DFT results

rhombohedral TaSeS (space group R3m), lithium interstitial (Li<sub>i</sub>) by r²SCAN => binding energy of one added Li atom 2.03 eV, voltage for one added Li atom 2.03 V, volume that one added Li atom takes up 10.9 Å³, change of the cell's net moment with one Li atom added 0.00 μB